Calculated properties

We ran PBEsol+DMFT at 600 K, paramagnetic on MnAlB3O7 [C2/m] (double counting: following, bands: pbesol, kelvin: 600) and found that its E_g (DMFT, paramagnetic) is 5.8 eV, its largest long-lived local moment along one axis in paramagnetic DMFT is 4.93 Bohr magnetons and its largest equal-time local moment along one axis in DMFT is 4.93 Bohr magnetons.